Calculated properties

| formula | theory | remark | result |
|---|---|---|---|
| Pm-3m CoAl(110) on R-3 Y6WO12(11-20) | r2SCAN+rVV10 with HSE06 band edges | this method failed a lab check: a barrier's change between two metals on one substrate | electron Schottky barrier 0.76 eV; hole Schottky barrier 3.65 eV |
| P4/mmm Ba2Nb5O9(001) on Fm-3m CaSe(100) | r2SCAN+rVV10 with HSE06 band edges | this method failed a lab check: a barrier's change between two metals on one substrate | electron Schottky barrier 1.59 eV; hole Schottky barrier 1.25 eV |
| platinum(110) (Fm-3m) contact on dysprosium chloride (010) (Cmcm) | r2SCAN+rVV10 with HSE06 band edges | this method failed a lab check: a barrier's change between two metals on one substrate; 4f levels left out | electron Schottky barrier 0.823 eV; hole Schottky barrier 3.96 eV |
| Co<sub>2</sub>FeAl(100) (Fm-3m) contact on lanthanum copper oxysulfide (001) (P4/nmm) | r2SCAN+rVV10 with HSE06 band edges | this method failed a lab check: a barrier's change between two metals on one substrate | electron Schottky barrier 1.61 eV; hole Schottky barrier 1.24 eV |
| rhodium germanide on aluminum phosphide (110) | r2SCAN with HSE06 band edges | this method failed a lab check: a barrier's change between two contacts on one III–V crystal; this method failed a lab check: a barrier's change between two nitrides or other such compounds on Si or Ge | electron Schottky barrier 0.838 eV; hole Schottky barrier 1.42 eV |
| 4H-SiC/amorphous BeZrO<sub>3</sub> interface | r2SCAN with hybrid band edges | a learned potential made the glass; this method failed a lab check: barrier for electrons | conduction band offset (insulator relative to the semiconductor) 0.742 eV |
| antimony on β-Ga<sub>2</sub>O<sub>3</sub>(001) | r2SCAN with HSE06 band edges | this method failed its lab check | electron Schottky barrier 0.79 eV; hole Schottky barrier 3.40 eV |
| Nb3Ge on SiGe(110) | r2SCAN with HSE06 band edges | - | electron Schottky barrier 0.54 eV; hole Schottky barrier 0.50 eV |